orthorhombic NaAg3O2 (Ibam); r²SCAN; F_vib(50 K) 40 meV per atom; F_vib(100 K) 35 meV per atom; F_vib(200 K) 15 meV per atom; F_vib(298 K) -14 meV per atom; F_vib(600 K) -145 meV per atom; F_vib(1000 K) -377 meV per atom
cubic Y3Sb5O12 (I-43m); r²SCAN; calculated band gap Eg 3.61 eV